Simulation summary

According to r²SCAN, GaPd8Mg2 in C2/m, No. 12 has a mean Bader basin volume (Mg) of 5.4 Å³, a mean Bader basin volume (Pd) of 17.9 Å³ and a mean Bader basin volume (Ga) of 12.0 Å³.

At the HSE06 + spin-orbit coupling level, conduction electrons in Zn4O3S in I-42m, No. 121 shows a Seebeck coefficient at 900 K (doping 1e+18 per cm³) of -446 μV/K, a Seebeck coefficient at 900 K (doping 1e+19 per cm³) of -253 μV/K and a Seebeck coefficient at 900 K (doping 1e+20 per cm³) of -96 μV/K.

According to r2SCAN+rVV10, La6As3Se2S in C2/m, No. 12 has a formation energy of -2.13 eV/atom.

According to HSE, Au3Ag in Pmm2 has a mean Fermi velocity of 13.41 10⁵ m/s.